Simulation summary

Sn4RhNiLa2 (Amm2, No. 38) by r2SCAN meta-GGA => worst-axis resistivity scaling figure of merit ρ0 × λ 41.8 ×10⁻¹⁶ Ω m²
In2Ba2Si3O10S (Pca21, No. 29) by r2SCAN meta-GGA => shear modulus G 44.5 GPa, Young's modulus of elasticity 115 GPa, Poisson ratio (ν) 0.29, density ρ 4.80 g cm⁻³, inverse volume compressibility 87.7 GPa, universal anisotropy index A^U 0.21; vs measured: In2Ba2Si3O10S (orthorhombic): density 4.837 g/cm³ (calculated from X-ray cell)
ordered Ge0.25Si0.75O2 (Pmmm, No. 47) by PET-OMAD-S (machine-learned potential) => Hill shear modulus 184.0 GPa, Young's modulus E in the Hill approximation 449.6 GPa, Poisson's ratio from the Hill-averaged bulk and shear moduli 0.222, isotropic aggregate VP 10.38 km/s, polycrystalline shear wave velocity 6.205 km/s, Debye temperature derived from elastic moduli 1012 K
Fe2Fr3Br8 (Cm, No. 8) by HSE06 hybrid DFT => largest absolute integrated magnetization in any Fe atomic sphere 3.93 μ_B, largest absolute integrated magnetization in any Br atomic sphere 0.14 μ_B
HfTi5In7 (Imm2) by r2SCAN meta-GGA => ΔHf -0.15 eV atom⁻¹
V2HfSiC4 (P3m1, No. 156) by DFT (PBEsol) => DOS near EF (about ±0.2 eV) 0.661 states/eV per atom
La5V14Al12 (P-4m2) by r2SCAN meta-GGA => calculated band-gap energy 0.00 eV
wurtzite-derived Mg2SbN3, Al incorporated on the Mg sublattice (Al_Mg), atomic chemical potentials pinned by the products of host decomposition by r²SCAN with HSE06 band edges => ΔEf(q = +1) with the Fermi energy at the VBM -1.03 eV, ΔEf(q = 0) with the Fermi energy at the VBM 1.64 eV, ΔEf(q = -1) with the Fermi energy at the VBM 4.94 eV
3C-SiC (F-43m), Cr on Si's site by HSE06 hybrid DFT => no-phonon line energy for electron trapping by the defect in charge state +1 2.05 eV, Franck-Condon shift dFC for capture of an electron by a center of charge +1 0.33 eV, average vibrational quantum for electron capture by a centre of charge +1 94 meV, lower bound to the Huang-Rhys S factor for electron capture at a centre in charge state +1 3.5, classical electron capture barrier for charge state +1 2.28 eV, vertical emission energy for radiative electron capture by the +1 state 1.73 eV
GaAgP2S6 (C2, No. 5) by r²SCAN+rVV10 => monolayer thickness t (top to bottom atomic plane) 3.27 Å, single-layer strain on separation from the parent crystal 0.0 %, interlayer d-spacing of the bulk 6.49 Å, closest interlayer contact distance 3.71 Å
Na3Ba3AsSb2 (P-62m), (10-10) surface, 14.4 Å film by DFT (PBEsol) => CBM depth below vacuum 2.34 eV
SrRu2Ga2C (P4/mmm) by r2SCAN meta-GGA => calculated band-gap energy 0.00 eV
ordered In0.75Ga0.25N (Cm, No. 8) by r²SCAN+SOC (remark: The undoped crystal's own electrons and holes change the coefficient by 10 μV/K or more up to 10¹⁹ per cm³ at 600 K and up to 10²⁰ at 900 K, and the second set's often at heavier doping and lower temperature too. Those values, of which some even have their sign reversed, hang on the gap, and on giving electrons and holes the same relaxation time. r2SCAN usually makes a gap too narrow. HSE06 gives these bands a gap of 1.02 eV) => undoped Seebeck coefficient along the best-conducting direction at 300 K -416 μV K⁻¹, undoped Seebeck coefficient along the best-conducting direction at 600 K -218 μV K⁻¹, undoped Seebeck coefficient along the best-conducting direction at 900 K -150 μV K⁻¹, S (undoped, second-best conducting axis, 300 K) -511 μV K⁻¹, S (undoped, second-best conducting axis, 600 K) -247 μV K⁻¹, S (undoped, second-best conducting axis, 900 K) -172 μV K⁻¹
CaSn2Se3 (Immm) by r²SCAN+rVV10 => bulk modulus B 54 GPa
NiPt2 (0 0 1) (I4/mmm, No. 139), d_slab = 5.5 Å by DFT (PBEsol) => net spin moment 0.55 μB/atom
niobium (Nb), migration of the Co_Nb–Va_Nb pair by r2SCAN meta-GGA => three-dimensional migration energy 1.46 eV, highest transition-state energy among solute hops 1.46 eV, activation energy of diffusion 3.94 eV, vacancy formation energy (VFE) 2.82 eV, Eb (solute–vacancy, positive = attractive) 0.34 eV; vs measured: Nb (Im-3m): activation energy of diffusion 70.5 kcal/mol (for Co)
hexagonal lithium zinc antimonide by r²SCAN shifted to the HSE06 gap => calculated absorption onset relative to the band gap 0.51 eV, threshold energy for direct absorption of 10 per micrometer 2.21 eV, direct-transition absorption coefficient α(589 nm) 9.1 per μm, photovoltaic efficiency limit of a 0.5 μm film from direct optical transitions 19.8 %
ordered Hg0.25Zn0.75Se (Pmn21, No. 31) by r²SCAN and r²SCAN+rVV10 (remark: signs depend on the cell's orientation) => EO coefficient r33 -4.83 pm/V, EO coefficient r13 2.60 pm/V, EO coefficient r51 2.36 pm/V, EO coefficient r23 2.20 pm/V, EO coefficient r42 2.11 pm/V
sillimanite (Al2SiO5) by r2SCAN meta-GGA => mean linear thermal expansion coefficient at 300 K within the full quasi-harmonic approximation (r2SCAN) 3.0 ×10⁻⁶ K⁻¹, percentage of the positive CTE contribution offset by negative-Grüneisen modes at 300 K (r2SCAN) 14 %, ratio of lattice thermal conductivity to coefficient of linear thermal expansion at 300 K (r2SCAN) 6.30 MW/m; vs measured: linear thermal expansion coefficient 6.58 10⁻⁶/K (sillimanite, 293 K)
Ga6NiLa (P4/mmm, No. 123) by r2SCAN meta-GGA => real part of the dielectric function at 633 nm 3.6, ε″(633 nm) 25
a-SiSe9 by r²SCAN+rVV10 (remark: a learned potential made the glass) => harmonic vibrational heat capacity per unit mass at 500 K 0.329 kJ/(kg K), harmonic vibrational heat capacity per unit mass at 600 K 0.332 kJ/(kg K)
CrVO4-type indium phosphate by r2SCAN meta-GGA => ΔHf -2.25 eV atom⁻¹
TaMn2Fe6 (I41/amd), double counting: fixed, bands: r2scan, kelvin: 600 by r²SCAN+DMFT at 600 K with a fixed double counting, paramagnetic => paramagnetic DMFT band gap 0.0 eV, largest DMFT instantaneous local moment m_inst along the spin quantisation axis 3.49 μ_B
CrTa3 (Pm-3n, No. 223), same cell size and shape as Mo3Cr by DFT (PBEsol) => calculated band-gap energy 0.00 eV